compound  symmetry  method  density of states within about 0.2 eV of the Fermi energy [states/eV per atom]
Hf3ZrC4  P4/mmm, tetragonal  WC  0.144